{"formula": "YAgNpS4", "sg": "Imma", "xc": "HSE06 hybrid DFT", "computed smallest valence-to-conduction band separation at the same k-point [eV]": 2.40}
{"formula": "Rb2MnSnS4", "sg": "I-4", "xc": "HSE06 hybrid DFT", "computed smallest valence-to-conduction band separation at the same k-point [eV]": 2.83, "computed E_gap with SO coupling [eV]": 2.83}
{"formula": "Cd2TiNbO6", "sg": "R-3", "xc": "HSE06 hybrid DFT", "computed smallest valence-to-conduction band separation at the same k-point [eV]": 3.07, "computed E_gap with SO coupling [eV]": 3.00, "energy above the convex hull of competing phases [meV atom⁻¹]": 21}
{"formula": "Mg2AuInS4", "sg": "I-42m", "xc": "HSE06 hybrid DFT", "computed smallest valence-to-conduction band separation at the same k-point [eV]": 2.16, "computed E_gap with SO coupling [eV]": 2.05, "computed Eg^dir (with SOC) [eV]": 2.05}
{"formula": "AgMg2AlTe4", "sg": "I-42m", "xc": "HSE06 hybrid DFT", "computed smallest valence-to-conduction band separation at the same k-point [eV]": 2.68}
{"formula": "Rb3Mg2CdCl9", "sg": "P-3m1", "xc": "HSE06 hybrid DFT", "computed smallest valence-to-conduction band separation at the same k-point [eV]": 4.96, "computed E_gap with SO coupling [eV]": 4.77}
{"formula": "Ag3Mg2(PO4)3", "sg": "C2/c", "xc": "HSE06 hybrid DFT", "computed smallest valence-to-conduction band separation at the same k-point [eV]": 1.11}
{"formula": "SrYb(CN2)Br2", "sg": "Cm", "xc": "HSE06 hybrid DFT", "computed smallest valence-to-conduction band separation at the same k-point [eV]": 2.97, "computed E_gap with SO coupling [eV]": 2.30, "computed Eg^dir (with SOC) [eV]": 2.35}
{"formula": "Li2Pt(OH)6", "sg": "P-3", "xc": "HSE06 hybrid DFT", "computed smallest valence-to-conduction band separation at the same k-point [eV]": 4.56, "computed E_gap with SO coupling [eV]": 4.52, "computed Eg^dir (with SOC) [eV]": 4.56}
{"formula": "Hf3Pt3As4", "sg": "I-43d", "xc": "HSE06 hybrid DFT", "computed smallest valence-to-conduction band separation at the same k-point [eV]": 1.86, "computed E_gap with SO coupling [eV]": 1.51, "computed Eg^dir (with SOC) [eV]": 1.68}
{"formula": "Cu2NiO4", "sg": "C2/c", "xc": "r²SCAN+U", "computed smallest valence-to-conduction band separation at the same k-point [eV]": 0.60}
{"formula": "paraelectric SbSI", "sg": "Pnma", "case": "on the r2SCAN+rVV10 structure", "xc": "evGW0", "computed smallest valence-to-conduction band separation at the same k-point [eV]": 2.68, "expt.": "smallest direct gap = 1.88 eV (paraelectric, along c, 298 K, E parallel to c, absorption edge)"}
{"formula": "Ra2AuInO4", "sg": "P4/mmm", "xc": "HSE06 hybrid DFT", "computed smallest valence-to-conduction band separation at the same k-point [eV]": 3.01, "computed E_gap with SO coupling [eV]": 2.68, "computed Eg^dir (with SOC) [eV]": 2.84}
{"formula": "Sr2Np2O7", "sg": "P2_1/m", "xc": "r2SCAN meta-GGA", "computed smallest valence-to-conduction band separation at the same k-point [eV]": 0.93, "computed E_gap with SO coupling [eV]": 0.76}
{"formula": "Cs2Rb3AuP2", "sg": "P63/mmc", "xc": "HSE06 hybrid DFT", "computed smallest valence-to-conduction band separation at the same k-point [eV]": 1.15, "computed E_gap with SO coupling [eV]": 0.87, "computed Eg^dir (with SOC) [eV]": 1.08}
{"formula": "Gd2Mn2O5S2", "sg": "I4/mmm", "xc": "HSE06 hybrid DFT", "computed smallest valence-to-conduction band separation at the same k-point [eV]": 0.29}